* Ba2ZnO3(010)/InP(110) interface: r²SCAN+rVV10 with HSE06 band edges valence band offset (Ba2ZnO3 relative to InP) -0.138 eV, conduction band offset (Ba2ZnO3 relative to InP) 2.95 eV